compound  space group  functional  result
RbInSe  P21/m  Hartree-Fock  volume of the conventional unit cell 220.6 Å³; number of atoms in the cell 6
TiNb2Si6  #21  r²SCAN+SOC  volume of the conventional unit cell (Z = 2) 258.7 Å³
Tl3InCl6  Fm-3m  r²SCAN+rVV10  volume of the conventional unit cell (Z = 4) 1273 Å³
Ga2SnO4  #40  r²SCAN  volume of the conventional unit cell 417.5 Å³; number of atoms in the cell 28
Mg2Ir3As  #194  r²SCAN  volume of the conventional unit cell (12 atoms) 190.7 Å³
antiperovskite Fe3PtN  -  MACE-MPA-0 (machine-learned potential)  volume of the conventional unit cell (5 atoms) 56.57 Å³
BaCuSi2P3  P21/m  r²SCAN  volume of the conventional unit cell 305.6 Å³; number of atoms in the cell 14
InAs  -  revPBE  volume of the conventional unit cell 242.6 Å³; number of atoms in the cell 8
GaAl2C  #194  AM05  volume of the conventional unit cell 106.3 Å³; number of formula units Z 2
W2MoN3  P-6m2  GGA-PBE  volume of the conventional unit cell 61.56 Å³; number of atoms in the cell 6; volume per atom 10.26 Å³
BaMg2Bi2  P-3m1  GGA-PBEsol  volume of the conventional unit cell 166.5 Å³; number of formula units Z 1
Cs4K3RbHg4Te4  #16  HSE  volume of the conventional unit cell 679.6 Å³; number of formula units Z 1
K5Na3O4  #38  HSE  volume of the conventional unit cell (24 atoms) 453.8 Å³
Y2ZnAuAl4  Pm  r²SCAN  volume of the conventional unit cell 153.3 Å³; number of formula units Z 1; volume per atom 19.16 Å³
C2N4TeS  #8  r²SCAN+D4  volume of the conventional unit cell (16 atoms) 253.1 Å³; volume per atom 15.82 Å³
Ca2LaPd  Pnma  r²SCAN  volume of the conventional unit cell 516.0 Å³; number of formula units Z 4
V6Cr5Ru  #71  r²SCAN  volume of the conventional unit cell 307.9 Å³; number of formula units Z 2; volume per atom 12.83 Å³
Ta8V3CrIr4  #221  GGA-PBEsol  volume of the conventional unit cell (Z = 1) 246.1 Å³
Nb5S8  P312  r²SCAN+rVV10  volume of the conventional unit cell 721.1 Å³; number of atoms in the cell 39
CdI2-type FeBr2  -  LDA  volume of the conventional unit cell (3 atoms) 67.89 Å³
hexagonal Li2O2  #194  HSE  volume of the conventional unit cell 64.00 Å³; number of formula units Z 2
K2Ag2PdTe3  #115  r²SCAN  volume of the conventional unit cell 458.2 Å³; number of atoms in the cell 16
Ge3C  #115  GGA-PBEsol  volume of the conventional unit cell (4 atoms) 67.32 Å³
zincblende GeSi  -  HSE06+D3  volume of the conventional unit cell 165.8 Å³; number of formula units Z 4